Computed values

## RhZn13 (C2/m), (110) slab, terminated by 2 Zn over Zn
r2SCAN meta-GGA results
direction-averaged surface stress (tensile positive): 2.1 N/m

## BaMn2Ru4O11 (C2/c)
r2SCAN meta-GGA results
volume: 11.3 A^3/atom

## SmNiZn (P-62m)
r2SCAN meta-GGA results
ε″ (interband, 3 eV): 13
ε″ (interband, 5 eV): 6.6

## CaAl2Sn2 (P-3m1)
r2SCAN meta-GGA results
ε″ (interband, 3 eV): 26
ε″ (interband, 5 eV): 6.0